## pyrite-type MgSe₂
r²SCAN results
mean on-site interatomic force constant (IFC) for Mg: 74 N/m
mean on-site interatomic force constant (IFC) for Se: 121 N/m

## Na₃BN₂ (P2₁/c, monoclinic)
r²SCAN results
mean on-site interatomic force constant (IFC) for Na: 57 N/m
mean on-site interatomic force constant (IFC) for B: 561 N/m
mean on-site interatomic force constant (IFC) for N: 324 N/m

## Ga₂Au₂Sr (P4/nmm, tetragonal)
r²SCAN results
mean on-site interatomic force constant (IFC) for Sr: 57 N/m
mean on-site interatomic force constant (IFC) for Au: 80 N/m
mean on-site interatomic force constant (IFC) for Ga: 89 N/m

## Sc₂Se₂O₁₀Te (P2₁/c, monoclinic)
r²SCAN results
mean on-site interatomic force constant (IFC) for Sc: 232 N/m
mean on-site interatomic force constant (IFC) for Te: 516 N/m
mean on-site interatomic force constant (IFC) for Se: 749 N/m
mean on-site interatomic force constant (IFC) for O: 249 N/m